compound, symmetry, system, method, ΔE vs. P2/m order [meV/atom]
LiNaBi2Te4, Imma, Imma order with 62% unlike pairs, r2SCAN meta-GGA, 63.33